| formula | symmetry | method | result |
|---|---|---|---|
| Cs2RbKH4 | Cmmm | PET-OMat-S (machine-learned potential) | volume of the unit cell 476.3 Å³; number of atoms in the cell 16 |
| potassium metavanadate (KVO3) | Pbcm | r2SCAN+U | volume of the unit cell 313.2 Å³; number of formula units Z 4; volume per atom 15.66 Å³ |
| V6NiBi2 | P-62m | GGA-PBEsol | volume of the unit cell 141.5 Å³; number of atoms in the cell 9; volume per atom 15.72 Å³ |
| MgO | Fm-3m | GGA-PBEsol | volume of the unit cell 74.87 Å³; number of formula units Z 4; volume per atom 9.358 Å³ |
| ordered InSb0.25As0.75 | P-43m | GGA-PBE | volume of the unit cell (8 atoms) 252.6 Å³; volume per atom 31.57 Å³ |
| HfWO5 | Pmc21 | MACE-MPA-0 (machine-learned potential) | volume of the unit cell (Z = 2) 251.5 Å³; volume per atom 17.96 Å³ |
| potassium tetracyanothallate(III) (KTl(CN)4) | I4_1/a | r²SCAN | volume of the unit cell 826.4 Å³; number of atoms in the cell 40 |
| InGa3AsP3 | Amm2 | GGA-PBEsol | volume of the unit cell (16 atoms) 352.2 Å³; volume per atom 22.01 Å³ |
| tungsten dioxydibromide (WO2Br2) | Cc | r2SCAN+rVV10 | volume of the unit cell (20 atoms) 443.4 Å³ |
| Sc4W3S | Cmmm | r²SCAN | volume of the unit cell 305.5 Å³; number of atoms in the cell 16 |
| Ba2CaCl6 | P-62m | PBE0-1/3+SOC | volume of the unit cell 240.5 Å³; number of formula units Z 1 |
| LiFeHf2O6 | R3 | MACE-MPA-0 (machine-learned potential) | volume of the unit cell (hexagonal axes) 349.7 Å³; number of atoms in the cell 30 |